First-principles data

rhombohedral AsBi<sub>2</sub>Te [R-3m, No. 166]
functional: r2SCAN+rVV10
heat of formation: -0.04 eV atom⁻¹

monoclinic Ge<sub>5</sub>S<sub>3</sub>Sn<sub>3</sub>Te<sub>5</sub> [Pm, No. 6]
functional: N12
remark: doubtful: it includes the strain energy of another functional's geometry
heat of formation: -0.16 eV atom⁻¹

PbSi2O6 [P-31m]
functional: r2SCAN
heat of formation: -2.27 eV atom⁻¹

tetragonal Ga<sub>2</sub>MgPd<sub>4</sub>Y [P4/mmm, No. 123]
functional: r2SCAN
heat of formation: -0.74 eV atom⁻¹

monoclinic Al<sub>3</sub>C<sub>3</sub>Sc<sub>4</sub>W<sub>2</sub> [C2/c, No. 15]
functional: r2SCAN
heat of formation: -0.54 eV atom⁻¹

Ba2Pd12As7 [P-3]
functional: r2SCAN
heat of formation: -0.60 eV atom⁻¹

monoclinic AgF<sub>4</sub>Li<sub>2</sub> [C2/c, No. 15]
functional: r2SCAN
heat of formation: -2.35 eV atom⁻¹

Mn2RhIr6 [C2/m]
functional: r2SCAN
heat of formation: -0.20 eV atom⁻¹

monoclinic AsLa<sub>4</sub>P<sub>2</sub>Se [P2/m, No. 10]
functional: r2SCAN+rVV10
heat of formation: -2.00 eV atom⁻¹

rhombohedral GaI<sub>6</sub>In<sub>2</sub>Pu [R3, No. 146]
functional: r2SCAN+rVV10
heat of formation: -0.78 eV atom⁻¹

monoclinic AgAuIn<sub>4</sub>Ni<sub>2</sub> [P2/m, No. 10]
functional: PBEsol
heat of formation: -0.10 eV atom⁻¹

monoclinic CGe<sub>2</sub>Mg<sub>3</sub>N<sub>6</sub> [C2/m, No. 12]
functional: WC
remark: doubtful: it includes the strain energy of another functional's geometry
heat of formation: -0.14 eV atom⁻¹

monoclinic Cu<sub>2</sub>SeSnTe<sub>3</sub>Zn [Cm, No. 8]
functional: HSE06
heat of formation: -0.39 eV atom⁻¹

RhPO4 [Imma]
functional: r2SCAN
heat of formation: -1.72 eV atom⁻¹

cubic Fe<sub>3</sub>Mn [Pm-3m, No. 221]
functional: r2SCAN
heat of formation: 0.11 eV atom⁻¹

orthorhombic FeK<sub>5</sub>O<sub>4</sub> [Pmmn, No. 59]
functional: PBE+U
heat of formation: -1.53 eV atom⁻¹